Simulation summary

InAgY₄ (space group P4/mmm, tetragonal) by DFT-r2SCAN → number of interstitial electrons per formula unit 0.59
Ga₃PdSr₂ (space group P-6m2, hexagonal), neutral Pd interstitial (Pdᵢ), 24-atom cell by DFT (LDA) → DOS within ~0.4 eV of EF 0.549 states/eV per atom
ordered Au₂Ga₀.₅Al₀.₅ (space group P2₁/c, monoclinic) by DFT-r2SCAN → calculated energy band gap 0.0 eV
InScTe₃ (space group Cmc2₁, orthorhombic) by HSE06+D3 (remark: without spin-orbit coupling) → calculated energy band gap 0.2 eV
GaSrAsO (space group P6₃mc, hexagonal) by DFT-r2SCAN → ωLO,max 644 cm-1
Li3Nb2VO6 (space group C2/m) by r²SCAN+U → VB1–VB2 splitting in the spin channel of the VBM 0.01 eV
C18H24N2O4Pd (space group P-1) by r²SCAN+rVV10 shifted to the HSE06 gap → direct-transition absorption onset at α = 1 × 10⁴ cm⁻¹ 4.97 eV, calculated blueshift of the absorption onset from the bandgap 0.78 eV, direct-transition absorption onset at α = 10 × 10⁴ cm⁻¹ 5.10 eV, absorption coefficient at 589 nm from direct transitions 0.00 per μm, η_max of an ideal 0.5 μm thick solar cell (direct transitions only) 0.0 %
SnPd (space group Pnma, orthorhombic) by DFT-r2SCAN → 4d orbital population per Pd atom (occupied states) 9.3, DOS-weighted average of E − EF over occupied Pd 4d states -3.67 eV, 5s orbital population per Sn atom (occupied states) 1.5, DOS-weighted average of E − EF over occupied Sn 5s states -7.61 eV, 5p orbital population per Sn atom (occupied states) 2.5, DOS-weighted average of E − EF over occupied Sn 5p states -3.50 eV
NbLa₃O₇(011) (space group C222₁, orthorhombic), O-terminated, with O and O beneath by DFT-r2SCAN → filled surface-state level above Ev 0.19 eV, average surface stress (fxx + fyy)/2 (positive in tension) 1.4 N/m
Mn₃OF₅ (space group P1, triclinic) by r²SCAN+U → E_f -2.7 eV per atom
CoAl5 (space group Pmma) by DFT-r2SCAN → Re εr at 633 nm wavelength -0.73, imaginary part of the relative permittivity at 633 nm 32
ordered Sc₇Hf₀.₅Ti₀.₅ (space group Amm2, orthorhombic) by DFT-r2SCAN → E_f 0.0 eV per atom